NdAlBi2 (I4/mcm) / r²SCAN+rVV10 (remark: 4f moments left out) / total magnetic moment: 0.00 μB/formula unit
orthorhombic Na$_{3}$AlN$_{2}$ (Ibam, #72) / DFT (PBE) / M$_{tot}$: 0.00 μB per formula unit
hexagonal UPtGe (P$\bar{6}$2m, #189) / r2SCAN meta-GGA (remark: another spin order may be lower) / net moment per formula unit: 2.95 μB
SrNd2Ga2O7 (P1) / r2SCAN meta-GGA (remark: 4f moments left out) / magnetic moment: 0.00 μB per formula unit